First-principles data

NbNi4Bi (P4/nmm) by r2SCAN → unit-cell volume 185.4 Å³, number of atoms in the cell 12
SnGe7 (R3) by GFN1-xTB (tight binding) → unit cell volume (hexagonal axes) 545.3 Å³, number of formula units Z 3
Bi2AcLi2Rb (P-3m1) by MACE-MPA-0 (machine-learned potential) → unit-cell volume 205.5 Å³, number of atoms in the cell 6
HfRb4S4 (I-42m) by r2SCAN → unit cell volume 809.0 Å³, number of formula units Z 2, volume per atom 44.94 Å³